First-principles data

tetragonal Al2GaAs3 (#119) | r2SCAN+rVV10 | unit cell volume (12 atoms) 271.9 Å³
trigonal CrMgCuTe3 (#156) | r2SCAN+rVV10 | unit cell volume (Z = 12) 1724 Å³
LaLu2AlO6 (Pmn21) | r2SCAN+D3(BJ) | unit cell volume 260.9 Å³ | number of atoms in the cell 20
monoclinic Cs2PF8 (#12) | r²SCAN | unit cell volume 468.4 Å³ | number of atoms in the cell 22
cubic PbFCl (#216) | PET-OMAD-S (machine-learned potential) | unit cell volume (Z = 4) 274.3 Å³
cubic Laves phase Zn2Mg | PBE | unit cell volume 401.1 Å³ | number of atoms in the cell 24
trigonal Zn3MgO4 (#156) | PBEsol | unit cell volume 94.56 Å³ | number of formula units Z 1
NaPrSnSe3 (C2) | r2SCAN+rVV10 | unit cell volume 656.6 Å³ | number of formula units Z 4
HfNb3N4 (I4/mmm) | BEEF-vdW | unit cell volume 177.1 Å³ | number of atoms in the cell 16 | volume per atom 11.07 Å³
InAlP2 (R3m) | PET-OMat-S (machine-learned potential) | unit cell volume (hexagonal axes, 48 atoms) 1129 Å³
Tl2SrNpF8 (Pmmm) | r2SCAN+U | unit cell volume (Z = 1) 215.2 Å³
monoclinic C2H6N4Se2 (#14) | r2SCAN+D3(BJ) | unit cell volume (28 atoms) 315.7 Å³ | volume per atom 11.27 Å³